First-principles data

CuAsS₂ (space group Pnma), at a temperature of 300 K; r2SCAN+rVV10; 50% thermal conductivity accumulation frequency at 100 nm grain size: 51 cm-1; 90% thermal conductivity accumulation frequency at 100 nm grain size: 111 cm-1
La₄SiAsS₂ (space group P2/m); r2SCAN+rVV10; L*: 59; CIE a*: 2; b* coordinate in CIELAB colour space: -4; CIELAB chroma C*: 5
Pt₃GaO₈ (space group R3̄m); r2SCAN+rVV10; absorptive part of the interband relative permittivity at 0.5 eV: 8.1; absorptive part of the interband relative permittivity at 0.75 eV: 3.6; absorptive part of the interband relative permittivity at 1 eV: 2.3; absorptive part of the interband relative permittivity at 1.25 eV: 2.1; absorptive part of the interband relative permittivity at 1.5 eV: 1.8; absorptive part of the interband relative permittivity at 2 eV: 0.74
FeP₂TeO₈ (space group P1̄); r2SCAN+U; elastic modulus c11: 54.7 GPa; elastic modulus c12: -3.0 GPa; elastic modulus c13: 14.3 GPa; elastic modulus c22: 27.5 GPa; elastic modulus c23: 9.3 GPa; elastic modulus c33: 85.5 GPa
V3Si2 (space group P4/mbm); r2SCAN; a: 6.331 Å; lattice constant c: 3.241 Å; volumetric mass density: 5.343 g/cm³; mean NN distance: 2.396 Å; shortest interatomic distance: 2.345 Å
Ca2CuFeO3Se (space group P4/nmm); r2SCAN; volume: 14.1 Å^3/atom
PuBO3 (space group P21/m); r2SCAN; me*: 5.00 m0
NdRuSi₂ (space group P2₁/m), (100) surface; r2SCAN; surface formation energy: 1.49 J m⁻²
C₆H₆CdN₁₀O₂S (space group P1̄), (010) surface, H termination above a half-occupied layer of H and O, from the bulk band edges; r2SCAN+rVV10; surface ionization potential (IP): 5.56 eV
rutile (TiO₂), H_O; DD-RSH-CAM (remark: further charges may be stable); trap level Et − Ev (+/0): 3.13 eV [experimental value: TiO2 (phase not stated): defect level below the conduction band = 20 meV (for H, shallow donor)]
hexagonal GaS; r2SCAN+rVV10; Ga 4s orbital occupancy per atom: 1.0; centre of gravity of the occupied Ga 4s states with respect to the top of the valence band: -6.98 eV; Ga 4p orbital occupancy per atom: 1.8; S 3p orbital occupancy per atom: 4.5; centre of gravity of the occupied S 3p states with respect to the top of the valence band: -3.46 eV
La₂ScTiO₆ (space group P2₁/c); r2SCAN+U; me*: 1.40 m0